formula; space group; method; result
Sr12Al14O33; I-4; r²SCAN; "electron effective mass in the ab plane 0.52 m₀; electron effective mass m_e* along the c direction 0.54 m₀"
As1 F1 O1; P21; r2SCAN+rVV10; "electron mass parallel to the a-axis 0.90 m₀; electron effective mass along b 1.2 m₀; effective electron mass along c* 5.0 m₀"
Ba2YCu3O6F; Pmmm; r²SCAN; "electron mass parallel to the a-axis 0.52 m₀; electron effective mass along b 0.90 m₀; electron effective mass m_e* along the c direction 9.1 m₀"
F13 In1 Sb4; I-4; r²SCAN; "electron effective mass in the ab plane 1.1 m₀; electron effective mass m_e* along the c direction 2.4 m₀"
In1 Li5 O4; P2/m; r²SCAN; "conduction-band effective mass at 21° from [101] 0.49 m₀; electron effective mass along b 0.52 m₀; conduction-band effective mass at 18° from [10−1] 0.65 m₀"
C7H12NO5P; P-1; r2SCAN+rVV10; "effective mass of electrons at an angle of 5° to the crystallographic b axis 2.1 m₀; m_e* (3° from [100]) 4.0 m₀"
Sn3(AsO4)F3; R3; r²SCAN; "electron effective mass in the ab plane 1.3 m₀; electron effective mass m_e* along the c direction 1.9 m₀"
C13H9BrF5N; Pc; r2SCAN+rVV10; "effective electron mass along c* 2.6 m₀; electron effective mass along b 2.8 m₀; electron mass parallel to the a-axis 5.6 m₀"